DFT results

crystal & theory & remark & result \\
\hline
WB2 on diamond(111) & r2SCAN with HSE06 band edges & this method failed its lab check & n-type barrier height 4.75 eV; p-type barrier height 0.55 eV \\
a-Sr$_{0.8}$Mg$_{0.2}$O/gallium nitride interface & r2SCAN with hybrid band edges & a learned potential made the glass; this method failed a lab check: barrier for electrons & electron barrier height 1.20 eV \\
Pt2Ge on BeTe(001) & r2SCAN with HSE06 band edges & this method failed a lab check: a barrier's change between two contacts on one III–V crystal; this method failed a lab check: a barrier's change between two nitrides or other such compounds on Si or Ge & n-type barrier height 1.97 eV; p-type barrier height 0.443 eV \\
I4/mmm molybdenum disilicide (001)/P4$_{1}$2$_{1}$2 silica(001) interface & r2SCAN+rVV10 with HSE06 band edges & this method failed a lab check: a barrier's change between two metals on one substrate & n-type barrier height 3.37 eV; p-type barrier height 4.18 eV \\